rutile TiO2 [P42/mnm], Si_{Ti} defect / HSE / (0/2+) level relative to the valence band maximum: 0.60 eV / (0/2+) level's depth below the conduction band minimum: 2.81 eV
MgCa4Si2N6 [Fddd], C_{N} defect, 16f (0.12, 0.49, 0.12) / HSE / (0/+) level relative to the valence band maximum: 0.02 eV / (0/+) level's depth below the conduction band minimum: 3.63 eV / (-/0) level relative to the valence band maximum: 1.19 eV / (-/0) level's depth below the conduction band minimum: 2.45 eV
Sr4As2O [I4/mmm], H_{i} defect / r²SCAN+rVV10 with HSE06 band edges / (-/+) level relative to the valence band maximum: 0.87 eV / (-/+) level's depth below the conduction band minimum: 0.96 eV
La4Zr3O12 [P1], interstitial H / DD-RSH-CAM / (-/+) level relative to the valence band maximum: 4.38 eV / (-/+) level's depth below the conduction band minimum: 2.19 eV
Al2GeSe [I-42d], N on Se's site / HSE / (-/0) level relative to the valence band maximum: 0.05 eV / (-/0) level's depth below the conduction band minimum: 1.76 eV
r-BS, P_{S} defect / DD-RSH-CAM / (-/0) level relative to the valence band maximum: 1.06 eV / (-/0) level's depth below the conduction band minimum: 2.27 eV
sulvanite NbCu3Te4 [P-43m], I_{Te} defect / r²SCAN+rVV10 with HSE06 band edges (remark: further charges may be stable) / (0/+) level relative to the valence band maximum: 1.07 eV / (0/+) level's depth below the conduction band minimum: 0.45 eV
AlHg2CuSe4 [I-4], Si_{Al} defect / r²SCAN+rVV10 with HSE06 band edges / (0/+) level relative to the valence band maximum: 0.87 eV / (0/+) level's depth below the conduction band minimum: 0.00 eV
MoO3 [Pna21], O vacancy, site 4a at 0.2 0.29 0.46 / HSE (remark: further charges may be stable) / (+/2+) level relative to the valence band maximum: 2.63 eV / (+/2+) level's depth below the conduction band minimum: 0.45 eV
monoclinic HfO2, Y_{Hf}-S_{O} complex / HSE (remark: the host may rearrange around S_O–Y_Hf(+5); S_O–Y_Hf(+5) may not be converged; a level of S_O–Y_Hf may be missing) / (3+/5+) level relative to the valence band maximum: 1.30 eV / (3+/5+) level's depth below the conduction band minimum: 4.39 eV
beta-Ga2O3 [C2/m], C on O's site next to Mg on Ga's site / r²SCAN (remark: the host may rearrange around C_O–Mg_Ga(+1)) / (+/2+) level relative to the valence band maximum: 1.48 eV / (0/+) level relative to the valence band maximum: 2.13 eV
Ag10Si3S11 [P-1], Ag vacancy, site 2i at 0.39 0.97 0.3 / r²SCAN with HSE06 band edges / (-/0) level relative to the valence band maximum: 0.16 eV / (-/0) level's depth below the conduction band minimum: 1.85 eV
ZrCu2Te3 [C2/m], Cu_{i} defect / r²SCAN+rVV10 with HSE06 band edges / (0/+) level relative to the valence band maximum: 0.24 eV / (0/+) level's depth below the conduction band minimum: 0.06 eV
AlZn2O2N [Cmc21], In_{Zn} defect / HSE (remark: further charges may be stable) / (0/+) level relative to the valence band maximum: 3.26 eV / (0/+) level's depth below the conduction band minimum: 0.05 eV
4H-AlN [P63mc], Be_{Al} defect, 2b site (1/3, 2/3, 0.25) / r²SCAN with HSE06 band edges (remark: further charges may be stable) / (-/0) level relative to the valence band maximum: 1.44 eV / (-/0) level's depth below the conduction band minimum: 3.87 eV
amorphous O-Y (40 at.% Y, balance O), Mg_{i} defect, site-averaged / r²SCAN (remark: the same calculation in HSE06 failed its lab check; a learned potential made the glass) / (+/2+) level relative to the valence band maximum: 3.71 eV / (0/+) level relative to the valence band maximum: 3.73 eV / (0/2+) level relative to the valence band maximum: 3.72 eV
CsSmSiS4 [P212121], F on S's site, site 4a at 0.05 0.51 0.09 / HSE (remark: 4f levels left out) / (-/+) level relative to the valence band maximum: 2.89 eV / (-/+) level's depth below the conduction band minimum: 0.93 eV
Sc2NdNa3Te6 [C2/m], Mg_{Sc} defect / HSE (remark: 4f levels left out) / (-/0) level relative to the valence band maximum: 0.02 eV / (-/0) level's depth below the conduction band minimum: 1.49 eV
Ruddlesden-Popper ZrBa2O4 [I4/mmm], La_{Ba} defect / HSE (remark: further charges may be stable) / (0/+) level relative to the valence band maximum: 4.60 eV / (0/+) level's depth below the conduction band minimum: 0.00 eV
Mg2GeSe4 [Pnma], N on Se's site, site 4c at 0.07 0.25 0.75 / HSE (remark: further charges may be stable) / (-/0) level relative to the valence band maximum: 0.37 eV / (-/0) level's depth below the conduction band minimum: 2.06 eV
Na2Sb4O7 [C2/c], F_{O} defect, 8f (0.14, 0.14, 0.49) / r²SCAN with HSE06 band edges / (-/+) level relative to the valence band maximum: 2.90 eV / (-/+) level's depth below the conduction band minimum: 1.14 eV
InP, Si_{P} defect / r²SCAN+rVV10 with HSE06 band edges / (-/0) level relative to the valence band maximum: 0.19 eV / (-/0) level's depth below the conduction band minimum: 1.22 eV [measured: InP (F-43m): defect level above the valence band 0.03 eV (for Si, acceptor), defect level above the valence band 31 meV (for Si, acceptor, approximate, deduced from luminescence)]
ZnCu2GeTe3S [Cm], F_{Te} defect, Wyckoff site 2a, x = 0.61, y = 0, z = 0.2 / r²SCAN+rVV10 with HSE06 band edges / (-/+) level relative to the valence band maximum: 0.22 eV / (-/+) level's depth below the conduction band minimum: 0.27 eV
AlSiSe3 [P-31m], As_{Se} defect / r²SCAN+rVV10 with HSE06 band edges / (0/+) level relative to the valence band maximum: 0.72 eV / (0/+) level's depth below the conduction band minimum: 1.79 eV / (-/0) level relative to the valence band maximum: 1.00 eV / (-/0) level's depth below the conduction band minimum: 1.51 eV